Simulation summary

With r2SCAN, we obtain for Ni$_{3}$AuSn$_{2}$ (space group P6/mmm) (P6/mmm order with 33% unlike pairs) (remark: doubtful) a density of states within about 0.4 eV of the Fermi level of 0.534 states/eV per atom and an energy relative to the P6/mmm order with 67% unlike pairs of -22.12 meV/atom.

Calculations on In$_{Au}$ in Mg$_{3}$Au (space group P6$_{3}$cm) (1 in 6) with r2SCAN+SOC yield a density of states within about 0.4 eV of the Fermi level of 0.265 states/eV per atom.

Calculations on Ti5TaPt6 (space group Cmmm) with BEEF-vdW yield a density of states within about 0.4 eV of the Fermi level of 0.942 states/eV per atom.

With PBEsol, we obtain for PdNbSe (space group P2$_{1}$3) (on the lattice of PdSbSe) a density of states within about 0.4 eV of the Fermi level of 1.076 states/eV per atom.